Y12AlSn3 (space group P4/mmm)
functional: DFT (PBEsol)
volume of the unit cell: 426.4 Å³
number of atoms in the cell: 16

In$_{11}$RbSc$_{12}$Se$_{36}$Ta$_4$ (space group No. 187)
functional: r2SCAN+rVV10
volume of the unit cell (Z = 1): 1767 Å³
volume per atom: 27.61 Å³

Al$_2$Ga$_3$N$_2$P$_3$ (space group No. 119)
functional: PET-OMAD-S (machine-learned potential)
volume of the unit cell: 319.6 Å³
number of atoms in the cell: 20

AuCuGa$_4$ (space group No. 123)
functional: DFT (r2SCAN)
volume of the unit cell: 103.8 Å³
number of formula units Z: 1

GeO$_8$Si$_2$Sn (space group No. 5)
functional: PET-OMat-S (machine-learned potential)
volume of the unit cell (24 atoms): 389.0 Å³

CrTi$_8$ (space group No. 139)
functional: MACE-MPA-0 (machine-learned potential)
volume of the unit cell: 295.8 Å³
number of atoms in the cell: 18

AsTe$_2$Ti$_2$ (space group No. 166)
functional: r2SCAN+rVV10
volume of the unit cell (hexagonal axes): 345.5 Å³
number of atoms in the cell: 15

AgGaO$_6$V$_2$ (space group No. 123)
functional: DFT (PBEsol)
volume of the unit cell: 105.0 Å³
number of formula units Z: 1